| Formula | Symmetry | Method | Result |
|---|---|---|---|
| LaGd₃Pt₄Bi₄ | P4̄3m | DFT (r2SCAN) | cell volume V (12 atoms) 313.8 Å³ |
| Re₂C | P6₃/mmc | revPBE+D3 | cell volume V (6 atoms) 68.22 Å³; volume per atom 11.37 Å³ |
| KH₂PO₂ | C2/c | DFT (r2SCAN) | cell volume V 337.9 Å³; number of atoms in the cell 24 |
| In₂Al₂As₂SbP | P1 | DFT (PBE) | cell volume V 217.4 Å³; number of formula units Z 1 |
| MgLi₅ | P6̄2m | OFR2 | cell volume V (6 atoms) 119.1 Å³ |
| wurtzite BP | P6₃mc | DFT (LDA) | cell volume V 45.35 Å³; number of formula units Z 2 |
| BiRhS₂ | R3̄m | DFT (r2SCAN) | cell volume V (hexagonal axes, Z = 3) 262.0 Å³ |
| ScTaP₂ | P4/mmm | SevenNet-0 (machine-learned potential) | cell volume V (4 atoms) 68.08 Å³ |
| SrGeOsO₆ | P312 | DFT (r2SCAN) | cell volume V (9 atoms) 120.7 Å³ |
| MgZn5Se2Te4 | P3m1 | DFT (PBEsol) | cell volume V 321.1 Å³; number of atoms in the cell 12; volume per atom 26.76 Å³ |
| SrGa2 | P6/mmm | PET-OMAD-S (machine-learned potential) | cell volume V 75.05 Å³; number of atoms in the cell 3 |
| Sc₃P₂Bi | P6₃/mmc | DFT (PBEsol) | cell volume V 245.7 Å³; number of atoms in the cell 12 |
| Ge₃SiO₈ | Cmmm | DFT (PBEsol) | cell volume V 222.2 Å³; number of formula units Z 2; volume per atom 9.259 Å³ |
| Sr₇CaRh₈Te₈O₄₈ | C2 | DFT (r2SCAN) | cell volume V 2009 Å³; number of formula units Z 2 |
| BaCu₂As₄ | Fddd | DFT (r2SCAN) | cell volume V 1245 Å³; number of atoms in the cell 56; volume per atom 22.24 Å³ |
| Sc₂O₃ | R3̄ | DFT (r2SCAN) | cell volume V (hexagonal axes, Z = 12) 716.4 Å³ |
| HfGeSiN4 | I212121 | DFT (PBEsol) | cell volume V 310.1 Å³; number of atoms in the cell 28 |
| TiRh₂Al | I4/mmm | DFT (PBEsol) | cell volume V (Z = 2) 110.8 Å³ |
| KTaS₃ | R3m | DFT (r2SCAN) | cell volume V (hexagonal axes) 351.7 Å³; number of atoms in the cell 15 |
| CdHgSe₂ | P3m1 | PET-OMAD-S (machine-learned potential) | cell volume V 113.9 Å³; number of formula units Z 1 |
| Sc₃InN₂ | P6₃/mmc | DFT (r2SCAN) | cell volume V 181.7 Å³; number of atoms in the cell 12 |
| K₂InBiCl₆ | R3 | DFT (PBEsol) | cell volume V (hexagonal axes, Z = 3) 991.0 Å³ |
| Rb₂CuIrF₆ | Fm3̄m | r2SCAN+rVV10 | cell volume V 578.8 Å³; number of atoms in the cell 40 |
| RuPS | P2₁/c | SevenNet-l3i5 (machine-learned potential) | cell volume V (Z = 4) 182.6 Å³ |